Computed values

- Ca2Ta2O7 in Fd-3m: r²SCAN unit cell volume 1142 Å³, number of formula units Z 8, volume per atom 12.98 Å³
- Cd<sub>3</sub>PbS<sub>3</sub>Se in #123: PET-OMat-S (machine-learned potential) volume of the conventional unit cell 185.5 Å³, number of formula units Z 1, volume per atom 23.19 Å³
- CaRhN in P4/mmm: r2SCAN+SOC volume of the unit cell 48.24 Å³, number of formula units Z 1
- CrNiAg2 in Pma2: r²SCAN volume of the unit cell 703.7 Å³, number of formula units Z 12
- Zr<sub>2</sub>Mn<sub>3</sub>Al in #12: r²SCAN volume of the conventional unit cell 203.3 Å³, number of formula units Z 2
- Ag2PbGeSe4 in I-4: GGA-PBE unit-cell volume (16 atoms) 474.7 Å³
- LiGaS<sub>2</sub> in #122: r²SCAN unit cell volume 319.6 Å³, number of formula units Z 4
- BaGaSnH in #164: r²SCAN unit cell volume 194.6 Å³, number of atoms in the cell 8, volume per atom 24.33 Å³
- ZrSHBr in R3m: r2SCAN+D3(BJ)-ATM volume of the unit cell (hexagonal axes, Z = 3) 217.6 Å³
- LaMnRuSi<sub>2</sub> in #119: GGA-PBEsol unit-cell volume 171.0 Å³, number of formula units Z 2
- Sr<sub>3</sub>Hf<sub>2</sub>ZrO<sub>9</sub> in #123: GGA-PBE conventional cell volume 214.5 Å³, number of formula units Z 1
- Cd<sub>5</sub>Hg<sub>3</sub>S<sub>7</sub>Te in #8: Stillinger-Weber (force field) cell volume V (32 atoms) 830.0 Å³
- Y<sub>4</sub>NO<sub>3</sub> in #221: r²SCAN cell volume 111.8 Å³, number of atoms in the cell 8, volume per atom 13.97 Å³
- MgSiN<sub>2</sub> in #166: PET-MAD-S 1.6 (machine-learned potential) volume of the unit cell (hexagonal axes, 12 atoms) 100.4 Å³
- Be<sub>2</sub>HgZnSe<sub>4</sub> in #8: HSE06 unit cell volume 342.4 Å³, number of atoms in the cell 16, volume per atom 21.40 Å³
- Sr<sub>8</sub>Bi<sub>3</sub>AsTe<sub>2</sub> in #5: r2SCAN+rVV10 cell volume (28 atoms) 982.2 Å³